Calculated properties

Task: estimate the SG4 result for AlAgPd₂ (P4/mmm).
Answer: density of states within about 0.4 eV of the Fermi level 0.298 states/eV per atom

Q: What does MACE-MPA-0 (machine-learned potential) give for CoRhCaP₂ (I4̄m2)?
A: The volume is 15 Å³ per atom.

Q: What does rev-vdW-DF2 give for ordered BiSbS₀.₅Te₂.₅ (P2/m)?
A: The volume is 32 Å³ per atom.

Q: What does r2SCAN+U+rVV10 give for MnKICl₂ (P2₁/m)?
A: The energy above hull is 62 meV/atom, the density is 3.05 g/cm³ and the formation energy with spin-orbit coupling is -1.607 eV/atom.

Q: What does PET-OMat-S (machine-learned potential) give for TiAl5TaRe2 (Cm)?
A: The formation energy is -0.2 eV per atom.

Q: What does DFT-HSE06 give for Mg₄ZnO₆H₂ (P3̄m1)?
A: The calculated least direct gap is 5.21 eV and the calculated band gap with spin-orbit coupling is 5.20 eV.

In experiments on YN (Fm-3m), the density is 5.89 g/cm³ (X-ray density).
Task: estimate the DFT-r2SCAN result for YN (P63/mmc).
Answer: shear modulus 55.4 GPa, Young's modulus 146 GPa, Poisson ratio 0.32, density 4.98 g/cm³, hydrostatic bulk modulus 137 GPa and universal anisotropy index 3.7

Task: estimate the r2SCAN+rVV10 result for MgHfSe3 (Cmc21) (remark: elastically unstable).
Answer: elastic constant (C11) 104 GPa, elastic constant (C12) 13.7 GPa, elastic constant (C13) 31.3 GPa, elastic constant (C22) 39.7 GPa, elastic constant (C23) 10.0 GPa and elastic constant (C33) 83.9 GPa

Q: What does DFT-r2SCAN give for the (001) surface of Pd₅Se (C2/m) (Se termination above Pd)?
A: The work function is 4.9 eV.

Task: estimate the DFT-r2SCAN result for Au₂Pt₃Pd₄ (C2/m).
Answer: nearest neighbours (Au–Au) 2.78 Å, nearest neighbours (Pd–Pd) 2.78 Å and nearest neighbours (Pt–Pt) 2.78 Å

Q: What does DFT-r2SCAN give for Ga₂InZn₃ (C2/m)?
A: The colour CIELAB (L*) is 93, the colour CIELAB (a*) is 0.00, the colour CIELAB (b*) is -1 and the colour CIELAB (C*) is 1.

Task: estimate the r2SCAN+rVV10 result for GaLiSe₂ (I4̄2d).
Answer: shear modulus 19 GPa and Young's modulus 50 GPa

Q: What does PET-OMat-S (machine-learned potential) give for RhAs₂ (P2₁/c)?
A: The mean lattice thermal conductivity at 300 K is 23.66 W/(m K) and the mean lattice thermal conductivity at 300 K with a single isotope of each element is 23.66 W/(m K).

Task: estimate the r2SCAN+rVV10 result for amorphous silicon lanthanum oxynitride (Si₀.₆₁La₀.₃₉O₁.₃₈₁N₀.₂₈₃) (remark: a learned potential made the glass).
Answer: Cahill-Pohl minimum thermal conductivity at 300 K 0.91 W/(m K), Cahill-Pohl minimum thermal conductivity at high temperature 1.0 W/(m K), longitudinal speed of sound 5.14 km/s and transverse speed of sound 2.74 km/s

Q: What does r2SCAN+rVV10 with HSE06 band edges give for a Ba self-interstitial (Baᵢ) in BaTeS₃ (Pnma) (in the growth environment that most promotes this defect) (remark: further charges may be stable)?
A: The formation energy with Fermi level in mid gap is 3.64 eV.

Q: What does DFT-r2SCAN give for NpOTe (P4/nmm) (remark: the magnetic order is undecided)?
A: The largest atomic moment is 2.83 μB, the magnetisation is 0.00 T and the size of the spin polarisation at Fermi level is 0.00 %.